r²SCAN with HSE06 band edges run on ordered Ga1.75Al0.25O3 (space group #2), Mg-for-Ga substitution, 2i site, fractional coordinates 0.28, 0.04, 0.04, growth regime where this defect forms most readily (remark: further charges may be stable) finished: formation energy with Fermi level at valence band top (charge +1) = 2.80 eV, formation energy with Fermi level at valence band top (charge 0) = 1.81 eV, formation energy with Fermi level at valence band top (charge -1) = 3.11 eV
r²SCAN with HSE06 band edges run on MoSrO4 (space group #14), La-for-Sr substitution, at the allowed chemical potentials that minimize its formation energy (remark: further charges may be stable) finished: formation energy with Fermi level at valence band top (charge +1) = -3.84 eV, formation energy with Fermi level at valence band top (charge 0) = 0.97 eV
r²SCAN with HSE06 band edges run on ZrPtBa2O6 (space group #225), O monovacancy, at the allowed chemical potentials that minimize its formation energy (remark: further charges may be stable) finished: formation energy with Fermi level at valence band top (charge +2) = 0.21 eV, formation energy with Fermi level at valence band top (charge +1) = 0.65 eV, formation energy with Fermi level at valence band top (charge 0) = 1.79 eV
r²SCAN with HSE06 band edges run on ordered Ba0.5Ca0.5O (space group #62), Ca on the Ba site, at the allowed chemical potentials that minimize its formation energy finished: formation energy with Fermi level at valence band top (charge +2) = 0.21 eV, formation energy with Fermi level at valence band top (charge +1) = 0.21 eV, formation energy with Fermi level at valence band top (charge 0) = 0.86 eV
r²SCAN+rVV10 with HSE06 band edges run on InZnGeAs3 (space group #8), Zn monovacancy, at the allowed chemical potentials that minimize its formation energy (remark: further charges may be stable) finished: formation energy with Fermi level at valence band top (charge -1) = 1.90 eV, formation energy with Fermi level at valence band top (charge -2) = 1.99 eV
r²SCAN+rVV10 with HSE06 band edges run on ordered CdSe0.5S0.5 (space group #115), N-for-S substitution, at the allowed chemical potentials that minimize its formation energy finished: formation energy with Fermi level at valence band top (charge +2) = 3.19 eV, formation energy with Fermi level at valence band top (charge 0) = 3.40 eV, formation energy with Fermi level at valence band top (charge -1) = 3.88 eV
r²SCAN with HSE06 band edges run on ZnMg2N2 (space group #139), O-for-N substitution, host decomposition products as atomic reservoirs (remark: further charges may be stable) finished: formation energy with Fermi level at valence band top (charge 0) = 1.09 eV
r²SCAN+rVV10 with HSE06 band edges run on C21H14BrClN2 (space group #2), O-for-Cl substitution, host decomposition products as atomic reservoirs finished: formation energy with Fermi level at valence band top (charge +1) = 1.15 eV, formation energy with Fermi level at valence band top (charge 0) = 0.58 eV, formation energy with Fermi level at valence band top (charge -1) = 2.78 eV
r²SCAN+rVV10 with HSE06 band edges run on hexagonal BN, As-for-N substitution, at the allowed chemical potentials that minimize its formation energy (remark: further charges may be stable) finished: formation energy with Fermi level at valence band top (charge +1) = 3.40 eV, formation energy with Fermi level at valence band top (charge 0) = 4.19 eV, formation energy with Fermi level at valence band top (charge -1) = 9.13 eV, formation energy with Fermi level at valence band top (charge -2) = 14.66 eV
r²SCAN with HSE06 band edges run on TlCdN3O6 (space group #146), Tl self-interstitial, host decomposition products as atomic reservoirs finished: formation energy with Fermi level at valence band top (charge +1) = 0.93 eV, formation energy with Fermi level at valence band top (charge 0) = 3.44 eV
r²SCAN with HSE06 band edges run on ordered Sc0.125Al0.875N (space group #8), C-for-N substitution, 4b site (0.03, 0.26, 0.18), under growth conditions most favorable to the defect (remark: further charges may be stable) finished: formation energy with Fermi level at valence band top (charge +3) = -0.62 eV, formation energy with Fermi level at valence band top (charge +2) = 0.25 eV, formation energy with Fermi level at valence band top (charge +1) = 1.03 eV, formation energy with Fermi level at valence band top (charge 0) = 1.87 eV, formation energy with Fermi level at valence band top (charge -1) = 4.50 eV
r²SCAN with HSE06 band edges run on MgMoO4·H2O (space group #2), O monovacancy, 2i site, fractional coordinates 0.41, 0.03, 0.22, growth regime where this defect forms most readily (remark: further charges may be stable) finished: formation energy with Fermi level at valence band top (charge +2) = -4.27 eV, formation energy with Fermi level at valence band top (charge +1) = -0.52 eV, formation energy with Fermi level at valence band top (charge 0) = 1.58 eV